First-principles data

MACE-MPA-0 (machine-learned potential) predicts that ScNiO3 [R3c, rhombohedral] has a unit cell volume (hexagonal axes, 30 atoms) of 319.4 Å³.

r2SCAN gives YCoB4 [Cmcm, orthorhombic] a unit cell volume of 223.2 Å³, a number of formula units Z of 4 and a volume per atom of 9.300 Å³.

r2SCAN predicts that ZnAl2P4 [P21/c, monoclinic] has a unit-cell volume (Z = 8) of 1131 Å³.

r2SCAN gives Ti4O [Pmmm, orthorhombic] a conventional cell volume (15 atoms) of 211.6 Å³ and a volume per atom of 14.11 Å³.

PBE predicts that Al5BN6 [P3m1, trigonal] has a unit cell volume (12 atoms) of 119.7 Å³ and a volume per atom of 9.971 Å³.

PET-OMAD-S (machine-learned potential) predicts that Ga2Al2N3P [Cmm2, orthorhombic] has a cell volume (Z = 2) of 207.6 Å³.

r2SCAN predicts that Ba4ScIr3O12 [R-3m, rhombohedral] has a unit cell volume (hexagonal axes, Z = 3) of 839.4 Å³.

r2SCAN predicts that Sr2IrTeO6 [C2/m, monoclinic] has a conventional cell volume (20 atoms) of 264.4 Å³ and a volume per atom of 13.22 Å³.